r2SCAN+U+rVV10 predicts that Cl6CrCu2 [P-1, #2] has a dNN(Cr–Cl) of 2.34 angstrom and a dNN(Cu–Cl) of 2.37 angstrom.
r2SCAN gives Ce2FeO2S2 [C2/m, #12] a dNN(Fe–O) of 1.93 angstrom, a dNN(Ce–O) of 2.32 angstrom and a dNN(Fe–S) of 2.72 angstrom.
r2SCAN+rVV10 gives Cl4I3Nb3S [P3m1, #156] a dNN(Nb–S) of 2.39 angstrom, a dNN(Nb–Cl) of 2.43 angstrom and a dNN(Nb–I) of 2.86 angstrom.
r2SCAN predicts that Fe12Mg2P7 [Pm, #6] has a dNN(Fe–P) of 2.18 angstrom and a dNN(Mg–P) of 2.71 angstrom.
r2SCAN gives CdZn(SCN)4 (cadmium zinc thiocyanate) [I-4, #82] a dNN(C–N) of 1.16 angstrom, a dNN(C–S) of 1.64 angstrom, a dNN(Zn–N) of 1.95 angstrom and a dNN(Cd–S) of 2.58 angstrom.
r2SCAN+rVV10 predicts that C12H14CdI2N2 [C2/c, #15] has a dNN(N–H) of 1.02 angstrom, a dNN(H–C) of 1.08 angstrom, a shortest C–C bond length of 1.39 angstrom, a dNN(N–Cd) of 2.28 angstrom and a dNN(Cd–I) of 2.81 angstrom.
r2SCAN predicts that In2LaPd4Y [P-6m2, #187] has a dNN(Pd–In) of 2.76 angstrom, a dNN(Y–Pd) of 2.94 angstrom and a dNN(La–Pd) of 3.10 angstrom.
r2SCAN+rVV10 predicts that AsSn2Te [P-3m1, #164] has a dNN(Sn–As) of 2.82 angstrom and a dNN(Sn–Te) of 3.07 angstrom.
r2SCAN predicts that AgPdRhF6 [P42nm] has a dNN(Rh–F) of 1.99 angstrom, a dNN(Pd–F) of 2.19 angstrom and a dNN(Ag–F) of 2.29 angstrom.
r2SCAN gives NaVSe2 [R-3m] a dNN(V–Se) of 2.60 angstrom and a dNN(Na–Se) of 2.95 angstrom.
r2SCAN gives CaYB12 [Fm-3m] a shortest B–B bond length of 1.64 angstrom, a dNN(Ca–B) of 3.02 angstrom and a dNN(Y–B) of 3.02 angstrom.
r2SCAN predicts that AlAu5Cu4 [P4/mmm, #123] has a dNN(Cu–Au) of 2.67 angstrom and a dNN(Au–Al) of 2.70 angstrom.
r2SCAN gives In3Zr [Pm-3m, #221] a dNN(Zr–In) of 3.16 angstrom.
r2SCAN predicts that Ga2GeMgO6 [C2/c, #15] has a dNN(Ge–O) of 1.75 angstrom, a dNN(Ga–O) of 1.84 angstrom and a dNN(Mg–O) of 2.12 angstrom.
r2SCAN+U predicts that F8Na2PbU [Pmmm, #47] has a dNN(U–F) of 2.22 angstrom, a dNN(Na–F) of 2.31 angstrom and a dNN(Pb–F) of 2.47 angstrom.
r2SCAN gives Cs2Cu3ZrF12 [P21/m] a dNN(Cu–F) of 1.89 angstrom, a dNN(Zr–F) of 2.01 angstrom and a dNN(Cs–F) of 2.97 angstrom.
r2SCAN predicts that AgCaInZn [F-43m, #216] has a dNN(Ca–Ag) of 3.00 angstrom and a dNN(Zn–In) of 3.00 angstrom.
r2SCAN+rVV10 gives C17H16O5 [P-1] a dNN(C–H) of 1.08 angstrom, a dNN(C–O) of 1.22 angstrom and a shortest C–C bond length of 1.35 angstrom.
r2SCAN predicts that AlBi2Li3 [Ibam, #72] has a dNN(Al–Bi) of 2.80 angstrom and a dNN(Li–Bi) of 2.88 angstrom.
r2SCAN predicts that TaNbPd4 [Pmmm] has a shortest Pd–Pd bond length of 2.78 angstrom, a dNN(Ta–Pd) of 2.78 angstrom and a dNN(Nb–Pd) of 2.79 angstrom.